ScVTa$_2$O$_8$ (P2), -1.5% isotropic strain within the (001) plane by r2SCAN => maximum first-shell bond length around oxygen 2.119 Å, strain along the (001) plane normal 1.343 %
C14H14Cl2N2OZn (P-1) by r²SCAN+D3(BJ) => maximum first-shell bond length around oxygen 1.437 Å
CaTiGe$_2$O$_7$ (C2), -0.5% isotropic strain within the (001) plane by HSE06 => maximum first-shell bond length around oxygen 1.922 Å, strain along the (001) plane normal 0.493 %
CrO2Cl2 (P21), at 1 GPa by HSE06+D3 => maximum first-shell bond length around oxygen 1.551 Å, relative volume change -10.64 %